DFT results

Fe2AlO4 [I-4m2] by DFT-HSE06 → theoretical band gap 0.5 eV
AgRa2ReO6 [Fm-3m] by DFT-HSE06 → E_form -1.9 eV/atom
Y6Sn2SbTe3 [C2/m] by r2SCAN+rVV10 → bare Drude plasma energy 3.04 eV, smallest principal Drude plasma energy ħω_p 2.93 eV, lowest plasmon energy ħω_pl 0.70 eV, optical transparency window width ΔE above the plasmon 0.00 eV, fraction of incident sunlight absorbed by an opaque specimen 62 %, luminous transmittance T_lum for a 10 nm thin film 39 %
AuAl [Pnma] by DFT-r2SCAN → main component Vzz of the EFG tensor at Al -1.16 ×10²¹ V/m², electric field gradient asymmetry η at the aluminum nucleus 0.51, abs(CQ) for Al 4.11 MHz, highest NQR transition frequency for Al 1.18 MHz